Computed values

| Formula | Symmetry | Functional | Lightness in the CIE L*a*b* color space | Colour parameter a* | CIE b* | Chroma C* |
|---|---|---|---|---|---|---|
| cubic Ce4Rh12Si | Im-3m | r2SCAN | 77 | -2 | -3 | 4 |
| tetragonal LaMg8Ag4 | I4/mmm | r2SCAN | 87 | -3 | 9 | 10 |
| hcp Gd | P63/mmc | r2SCAN | 77 | 4 | 1 | 5 |
| LaCo4Ga | P-6m2 | r2SCAN | 80 | 1 | 4 | 4 |
| tetragonal BaAl3Ge | I4mm | r2SCAN | 81 | 0.00 | -2 | 2 |
| CaYPt | Pnma | r2SCAN | 77 | 0.00 | 17 | 17 |
| tetragonal NpCr2Si2C | P4/mmm | r2SCAN | 75 | -2 | 2 | 2 |
| tetragonal Y2ScIn2 | P4/mbm | r2SCAN | 71 | 2 | 3 | 4 |